Within HSE06, BeAg2SiTe3Se [P1] is found to have a volume of the unit cell of 212.3 Å³ and a number of formula units Z of 1.

MnCo2Rh [F-43m] was studied in r2SCAN, where its volume of the unit cell equals 202.4 Å³ and its number of formula units Z equals 4.

Within r2SCAN, monoclinic La2Sc8AlInN12 [C2/m] is found to have a volume of the unit cell of 603.5 Å³, a number of formula units Z of 2 and a volume per atom of 12.57 Å³.

Within PBEsol, MnTi3N4 [Pm-3m] is found to have a volume of the unit cell (8 atoms) of 72.96 Å³ and a volume per atom of 9.120 Å³.